Task: estimate the DFT-r2SCAN result for Ca2CuAuP2 (space group P-6m2, no. 187).
Answer: ħω_p 1.05 eV, Fermi-surface rms average of v_F 2.87 ×10⁵ m/s, interconnect figure of merit ρλ 164 ×10⁻¹⁶ Ω m², ω_p,min 0.58 eV, maximum plasma energy ħω_p 1.22 eV and resistivity–mean free path product along the best axis 138 ×10⁻¹⁶ Ω m²